Computed values

Compound & Space group & Functional & Remark & Result \\
\hline
ZrCl3 & P6_3/mcm & PBE0 & - & cell volume V 270.9 Å³; number of atoms in the cell 8 \\
PbCd2SnTe4 & Pmmm & mBEEF & - & cell volume V (8 atoms) 242.8 Å³; volume per atom 30.36 Å³ \\
ZrSi6C4Ge3 & R3m & GGA-PBE & - & cell volume V (hexagonal axes) 623.7 Å³; number of formula units Z 3; volume per atom 14.85 Å³ \\
Li3MoO3F3 & R3 & vdW-DF3-opt1 & - & cell volume V (hexagonal axes) 303.0 Å³; number of formula units Z 3 \\
Mg2Ni3N & R-3m & r²SCAN & - & cell volume V (hexagonal axes) 206.5 Å³; number of atoms in the cell 18 \\
ordered NaCl0.75Br0.25 & Pm-3m & BEEF-vdW & - & cell volume V (8 atoms) 193.7 Å³ \\
CaTi(SO4)3 & R3c & r²SCAN & - & cell volume V (hexagonal axes, Z = 6) 1489 Å³; volume per atom 14.60 Å³ \\
GaAl3Sb3As & Pmm2 & r2SCAN+D4 & - & cell volume V 218.8 Å³; number of formula units Z 1 \\
BaCo2Si2 & I4/mmm & r²SCAN & - & cell volume V 186.8 Å³; number of atoms in the cell 10; volume per atom 18.68 Å³ \\
Rh3PtGa2 & P2/m & HSE & - & cell volume V 83.15 Å³; number of formula units Z 1; volume per atom 13.86 Å³ \\
CsAsO2 & P3_121 & r²SCAN & - & cell volume V (12 atoms) 270.0 Å³; volume per atom 22.50 Å³ \\
Pt2Au & I4/mmm & EAM (force field) & - & cell volume V (6 atoms) 94.63 Å³; volume per atom 15.77 Å³ \\
Na3Cu2OsO6 & C2/m & r²SCAN & - & cell volume V 263.3 Å³; number of atoms in the cell 24 \\
SrBe4O5 & P1 & r2SCANh & - & cell volume V (60 atoms) 572.4 Å³ \\
MnTcF6 & P2/c & r²SCAN & - & cell volume V 433.6 Å³; number of formula units Z 4 \\
CaNiSi2 & Cmmm & TM & - & cell volume V 262.3 Å³; number of formula units Z 4 \\
Ca2Pd3AgAs4 & P-4m2 & r²SCAN & - & cell volume V 195.9 Å³; number of formula units Z 1 \\
Bi2TeSe2 & R3m & HSE06+D3 & - & cell volume V (hexagonal axes) 431.8 Å³; number of formula units Z 3 \\
SrNiF6 & R-3m & GGA-PBEsol & - & cell volume V (hexagonal axes) 290.0 Å³; number of atoms in the cell 24 \\
AuIn2AsTe2 & I-4m2 & LDA+SOC & - & cell volume V 362.1 Å³; number of formula units Z 2 \\
SrZnO2 & R-3m & rigid-ion Morse (force field) & doubtful: it relaxed to a cell whose proportions differ from the given one's by over 8% & cell volume V (hexagonal axes) 235.8 Å³; number of formula units Z 3 \\
bcc Ti & - & GGA-PBEsol & - & cell volume V 33.07 Å³; number of atoms in the cell 2 \\
monoclinic KLuW2O8 & - & DFT-LDA & - & cell volume V 589.4 Å³; number of atoms in the cell 48 \\
TlAgMoS4 & I-4 & r2SCAN+rVV10 & - & cell volume V 347.9 Å³; number of atoms in the cell 14 \\